crystal	symmetry	case	theory	remark	result
Tl in place of Ge or Si at the interface of Si0.5Ge0.5 on Si(110)	-	1.19×10¹⁴ per cm²	DFT (r2SCAN)	the alloy is an ordered stand-in	relative energy (Si site in the 2nd atomic layer of Si<sub>0.5</sub>Ge<sub>0.5</sub> vs. main interface site) 0.00 eV; relative energy (Ge site in the 2nd atomic layer of Si<sub>0.5</sub>Ge<sub>0.5</sub> vs. main interface site) 0.03 eV; relative energy (Ge site in bulk-like Si<sub>0.5</sub>Ge<sub>0.5</sub> vs. main interface site) 0.01 eV; relative energy (Si site in bulk-like Si<sub>0.5</sub>Ge<sub>0.5</sub> vs. main interface site) -0.02 eV
Co<sub>2</sub>MgMn	P4/mmm	-1.5% (001) biaxial strain	PET-OMat-S (machine-learned potential)	-	lowest zone-centre optic mode frequency (negative when imaginary) 192.3 cm⁻¹
C<sub>8</sub>H<sub>6</sub>Mn<sub>2</sub>O<sub>6</sub>S<sub>3</sub>	P2<sub>1</sub>/m	-	r²SCAN + SOC	-	r²SCAN energy gap with spin-orbit interaction 2.45 eV
NbV<sub>2</sub>W	P4/mmm	-	DFT (r2SCAN)	-	d<sub>NN</sub>(V–W) 2.66 Å; d<sub>NN</sub>(Nb–V) 2.73 Å
MgRh2In	P4/mmm	-	DFT (r2SCAN)	-	ε<sub>2</sub> at 3 eV excluding the intraband (Drude) term 9.4; ε<sub>2</sub> at 5 eV excluding the intraband (Drude) term 6.5
europium digermanide	I4/mmm	-	DFT (PBEsol)	-	DOS near E<sub>F</sub> (about ±0.2 eV) 1.599 states/eV per atom; ⟨v<sub>F</sub>⟩ 1.842 10⁵ m/s; spin polarization near the Fermi level 68.60 %; max. atomic spin moment m<sub>s</sub> 6.626 Bohr magnetons
kesterite Ag<sub>2</sub>Se<sub>4</sub>SiZn	-	Al at the Si position (AlSi), in the growth regime where the defect forms most readily	r²SCAN with HSE06 band edges	-	defect formation energy at the valence band maximum (q = 0) 0.89 eV; defect formation energy at the valence band maximum (q = -1) 1.08 eV
zinc-blende cadmium(II) telluride	-	vacancy–As complex (VCd–AsTe)	hybrid DFT (HSE06)	As_Te–v_Cd(+2) can rearrange into a lower defect; As_Te–v_Cd can rearrange into a lower defect	spin magnetic moment in the +2 charge state 1 Bohr magnetons
BeCd<sub>5</sub>Te<sub>6</sub>	P3m1	+1.2% (11-20) biaxial strain	DFT (PBEsol)	-	atomic volume 32 Å^3/atom
Ba7Pd2In2	Cmmm	-	DFT (r2SCAN)	-	average QTAIM charge of Ba 0.96 e; average QTAIM charge of Pd -1.78 e; average QTAIM charge of In -1.58 e
GdTiO3	Pnma	-	r²SCAN+U	-	specific heat (300 K) 0.401 kJ/(kg K)
BiLaO<sub>2</sub>Se	P2<sub>1</sub>/m	-	DFT (r2SCAN)	-	maximum polar LO phonon wavenumber 512 cm⁻¹
K2CeI4Cl2	C2/m	-	r²SCAN+rVV10 shifted to the HSE06 gap	-	calculated absorption onset energy minus bandgap 0.37 eV; threshold energy for direct absorption of 10 per micrometer 2.57 eV; optical absorption coefficient for vertical transitions at a wavelength of 589 nm 0.77 per μm; ideal PCE at 0.5 μm absorber thickness (direct transitions only) 16.1 %
Fe2Al3Si3	P21/c	-	DFT (r2SCAN)	-	calculated band gap 0.0 eV
ClI<sub>2</sub>Na<sub>3</sub>	Immm	-	r²SCAN+rVV10	-	d<sub>NN</sub>(Na–Cl) 2.86 Å; d<sub>NN</sub>(Na–I) 3.09 Å
yttrium selenide fluoride	P-6m2	-	WC	-	bulk modulus K 101 GPa
Hf<sub>7</sub>O<sub>16</sub>Sr<sub>2</sub>	R-3	evaluated at temperature T = 300 K	DFT (r2SCAN)	-	lattice contribution to the thermal conductivity parallel to a 5.5 W/m-K; b-axis lattice thermal conductivity 5.5 W/m-K; lattice thermal conductivity along the c axis 6.6 W/m-K
In<sub>2</sub>O<sub>5</sub>P	P-1	p-type carriers	r²SCAN + SOC	-	S (600 K, doping 1e+18 cm⁻³) 772 uV/K; S (600 K, doping 1e+19 cm⁻³) 574 uV/K; S (600 K, doping 1e+20 cm⁻³) 376 uV/K; S (600 K, doping 1e+21 cm⁻³) 180 uV/K
Bi<sub>4</sub>MgO<sub>9</sub>	P2/c	-	DFT (r2SCAN)	-	vertical energy gap from the conduction band edge to the next band up 1.07 eV; minimum splitting between the top two valence bands near the VBM 0.00 eV; effective hole mass m<sub>h</sub>* along the direction of smallest mass 1.82 m_0; highest hole effective mass in any crystal direction 9.55 m_0; energy separation between the VBM and the opposite-spin valence band edge 0.00 eV; energy separation between the highest and second-highest valence bands at the VBM k-point 0.10 eV
Br<sub>6</sub>Mn<sub>15</sub>O<sub>20</sub>	Fm-3m	-	r²SCAN+U	-	energy above the hull (EAH) 0.0 meV per atom; volumetric mass density 4.83 g cm⁻³
CoZnZr	Cmcm	+1.6% uniaxial strain parallel to [001]	DFT (r2SCAN)	without LO-TO splitting	ω<sub>max</sub>(Γ) 251 cm⁻¹
ordered In<sub>0.8</sub>Ga<sub>0.2</sub>P<sub>0.8</sub>As<sub>0.2</sub>	Imm2	-	PET-OMat-S (machine-learned potential)	-	formation energy from the elements -0.2 eV per atom
Ti3Pd5	P4/mmm	at 15 GPa	PET-OMat-S (machine-learned potential)	-	atomic volume 14 Å^3/atom
AsGe<sub>3</sub>La<sub>2</sub>Rh<sub>4</sub>	P-4m2	-	DFT (r2SCAN)	-	average QTAIM charge of La 1.61 e; average QTAIM charge of Rh -0.73 e; average QTAIM charge of Ge 0.01 e; average QTAIM charge of As -0.31 e